PET-MAD-S 1.6 (machine-learned potential) predicts that orthorhombic In₂ScN₃ in Immm, no. 71 has a volume of the unit cell (12 atoms) of 145.5 Å³.

r²SCAN predicts that orthorhombic Al₂Au₆Ti in Fmmm, no. 69 has a unit-cell volume (36 atoms) of 594.7 Å³ and a volume per atom of 16.52 Å³.

r²SCAN gives tetragonal GaMg₄Ba₅ in P4/mmm, no. 123 a unit-cell volume (Z = 1) of 401.2 Å³ and a volume per atom of 40.12 Å³.

r²SCAN+U gives CrBO3 in R-3c a unit cell volume (hexagonal axes) of 260.4 Å³ and a number of formula units Z of 6.

GGA-PBEsol gives tetragonal Ni₂Zr₂Sb in P4/mbm, no. 127 a unit cell volume (Z = 2) of 167.6 Å³ and a volume per atom of 16.76 Å³.

MACE-MPA-0+D3(BJ) (machine-learned potential) predicts that rhombohedral Sc₄Pb₂BaO₉ in R3̄m, no. 166 has a unit cell volume (hexagonal axes) of 683.0 Å³ and a number of atoms in the cell of 48.

LDA gives orthorhombic CuNiCoNb in Pmmm, no. 47 a unit-cell volume of 47.81 Å³ and a number of atoms in the cell of 4.

PBEsol+SOC gives D022 Al₃Ti a cell volume of 124.6 Å³ and a number of formula units Z of 2.

MACE-MPA-0+D3(BJ) (machine-learned potential) predicts that tetragonal NbTaMgO₆ in P4₂nm, no. 102 has a conventional cell volume (Z = 2) of 209.3 Å³.

r²SCAN+rVV10 predicts that monoclinic LiKF₂ in C2/c, no. 15 has a conventional cell volume of 442.2 Å³ and a number of formula units Z of 8.

r²SCAN gives tetragonal Zr₃Ge₂AsSeS₂ in P4̄m2, no. 115 a conventional cell volume of 333.7 Å³ and a number of formula units Z of 2.

GGA-PBE predicts that tetragonal Mn₃MgNa₄As₄ in P4̄2m, no. 111 has a volume of the unit cell of 251.0 Å³ and a number of atoms in the cell of 12.